First-principles data

Crystal	Symmetry	Theory	Result
La3ZnIn	Cmcm	r²SCAN	elastic modulus c44 31.7 GPa; elastic modulus c55 15.2 GPa; elastic modulus c66 31.4 GPa
Y6ZnGe2S14	P3	r²SCAN	elastic modulus c11 116 GPa; elastic modulus c12 43.5 GPa; elastic modulus c13 54.9 GPa; elastic modulus c33 63.2 GPa; elastic modulus c44 42.2 GPa; elastic modulus c14 4.0 GPa
La4Co3FeO12	P-1	r2SCAN+U	elastic modulus c45 -6.9 GPa; elastic modulus c46 9.2 GPa; elastic modulus c56 7.9 GPa
La3In4Al2	C2/m	r²SCAN	elastic modulus c11 115 GPa; elastic modulus c12 35.7 GPa; elastic modulus c13 20.0 GPa; elastic modulus c22 131 GPa; elastic modulus c23 38.3 GPa; elastic modulus c33 120 GPa
orthorhombic Rh₅PtZn₆	Cmmm	r²SCAN	elastic modulus c44 112 GPa; elastic modulus c55 112 GPa; elastic modulus c66 54.7 GPa
monoclinic RbCuFe(PO₄)₂	P2₁/c	r2SCAN+U	elastic modulus c11 94.3 GPa; elastic modulus c12 60.2 GPa; elastic modulus c13 41.5 GPa; elastic modulus c22 163 GPa; elastic modulus c23 66.5 GPa; elastic modulus c33 193 GPa
triclinic K₂Ca₄Si₈O₂₁	P-1	r²SCAN	elastic modulus c11 135 GPa; elastic modulus c12 34.0 GPa; elastic modulus c13 51.6 GPa; elastic modulus c22 113 GPa; elastic modulus c23 46.8 GPa; elastic modulus c33 145 GPa
hexagonal La₃PdAl₃Si₂	P-62m	r²SCAN	elastic modulus c11 93.2 GPa; elastic modulus c12 64.1 GPa; elastic modulus c13 58.7 GPa; elastic modulus c33 156 GPa; elastic modulus c44 73.7 GPa
cubic HfFeRuGe	F-43m	r²SCAN	elastic modulus c11 378 GPa; elastic modulus c12 142 GPa; elastic modulus c44 105 GPa
monoclinic La₄BiAsTe₂	P2/m	r2SCAN+rVV10	elastic modulus c46 22.3 GPa
monoclinic YRhZn₁₁	C2/m	r²SCAN	elastic modulus c44 78.2 GPa; elastic modulus c55 52.4 GPa; elastic modulus c66 41.9 GPa; elastic modulus c15 -2.8 GPa; elastic modulus c25 -0.6 GPa; elastic modulus c35 9.7 GPa
Sc2Mn4Al3C3	C2/c	r²SCAN	elastic modulus c46 1.7 GPa
orthorhombic TbBS₃	Pna2₁	r²SCAN	elastic modulus c44 42.9 GPa; elastic modulus c55 41.6 GPa; elastic modulus c66 38.0 GPa
Y5GaS5	C2/m	r²SCAN	elastic modulus c46 -0.9 GPa
monoclinic Ti₄IrS₈	C2/m	r²SCAN	elastic modulus c44 61.7 GPa; elastic modulus c55 51.0 GPa; elastic modulus c66 57.5 GPa; elastic modulus c15 2.0 GPa; elastic modulus c25 -8.5 GPa; elastic modulus c35 7.5 GPa
monoclinic IrCuGa₃	C2/m	r²SCAN	elastic modulus c46 -1.1 GPa
orthorhombic BaPd₃Si	Imma	r²SCAN	elastic modulus c11 129 GPa; elastic modulus c12 66.0 GPa; elastic modulus c13 83.1 GPa; elastic modulus c22 131 GPa; elastic modulus c23 88.4 GPa; elastic modulus c33 114 GPa
hexagonal Nb₄AlSnC₂	P-6m2	r²SCAN	elastic modulus c11 293 GPa; elastic modulus c12 91.9 GPa; elastic modulus c13 131 GPa; elastic modulus c33 276 GPa; elastic modulus c44 123 GPa
tetragonal Ti₂Mo₂Ru	I4/mmm	r²SCAN	elastic modulus c11 425 GPa; elastic modulus c12 104 GPa; elastic modulus c13 124 GPa; elastic modulus c33 388 GPa; elastic modulus c44 88.0 GPa; elastic modulus c66 88.2 GPa
YNiGa	Pnma	r²SCAN	elastic modulus c11 143 GPa; elastic modulus c12 48.9 GPa; elastic modulus c13 72.0 GPa; elastic modulus c22 176 GPa; elastic modulus c23 98.1 GPa; elastic modulus c33 138 GPa
rhombohedral Hf₂FeAl₃	R-3m	r²SCAN	elastic modulus c11 262 GPa; elastic modulus c12 63.6 GPa; elastic modulus c13 67.0 GPa; elastic modulus c33 267 GPa; elastic modulus c44 100 GPa; elastic modulus c14 1.5 GPa
orthorhombic Ba₂CuGe₂Si	Fmmm	r²SCAN	elastic modulus c11 123 GPa; elastic modulus c12 23.9 GPa; elastic modulus c13 26.3 GPa; elastic modulus c22 96.5 GPa; elastic modulus c23 23.2 GPa; elastic modulus c33 124 GPa
monoclinic MgNb₂O₆	P2₁/c	r²SCAN	elastic modulus c44 49.0 GPa; elastic modulus c55 79.9 GPa; elastic modulus c66 66.4 GPa; elastic modulus c15 -15.8 GPa; elastic modulus c25 -10.2 GPa; elastic modulus c35 -7.3 GPa
monoclinic CuMnInTe₃	Cm	r2SCAN+rVV10	elastic modulus c46 -4.4 GPa